Simulation summary

intermetallic V₅MoFe₄ (P4/mmm) was studied in r2SCAN (remark: doubtful), where its unit cell volume (Z = 1) equals 130.9 Å³.